Computed values

Ni₂Zr₃Si₄ (space group C2/m) by r2SCAN → colour CIELAB (L*) 76, colour CIELAB (a*) 1, colour CIELAB (b*) 4, colour CIELAB (C*) 4
AlAuLa₂Se₅ (space group Cmc2₁) by r2SCAN+rVV10 → nearest neighbours (Al–Se) 2.42 Å, nearest neighbours (Au–Se) 2.48 Å, nearest neighbours (La–Se) 3.03 Å
CrMoW₂N₄ (space group P-6) by HSE06 (remark: doubtful) → largest spin moment on one atom 2.413 μB
Zr8AlIn (space group P4/m) by HSE06 → density of states within about 0.2 eV of the Fermi level 0.674 states/eV per atom
Cu in contact with AlN(000-1) by r2SCAN with HSE06 band edges (remark: this method failed its lab check) → electron barrier 3.56 eV, hole barrier 2.05 eV
BaBe2Si2O7 (space group Pmn21) by r2SCAN → highest polar longitudinal frequency 1097 cm-1
In₃AsSe₃ (space group Pmn2₁) by r2SCAN+rVV10 → hole mass (along a) 0.39 m_e, hole mass (along c) 2.1 m_e
CuAu6Al3 (space group P21/m) by r2SCAN → states at Fermi level with spin-orbit coupling 0.26 per eV per atom
CaNiGe (space group P4/nmm) by r2SCAN → vibrational free energy (50 K) 29 meV/atom, vibrational free energy (100 K) 25 meV/atom, vibrational free energy (200 K) 6 meV/atom, vibrational free energy (298 K) -25 meV/atom, vibrational free energy (600 K) -162 meV/atom, vibrational free energy (1000 K) -403 meV/atom
CuLuP₂ (space group P4/nmm) by HSE06 → formation energy -0.9 eV/atom
TaTeBr9 (space group P21/m) by HSE06 → theoretical least direct gap 2.82 eV, theoretical band gap with spin-orbit coupling 2.67 eV, theoretical least direct gap with spin-orbit coupling 2.71 eV
Cu2ZnSiTe2S2 (space group C2), at 300 K by r2SCAN → frequency below which heat is carried in 100 nm grains (50%) 45 cm-1, frequency below which heat is carried in 100 nm grains (90%) 83 cm-1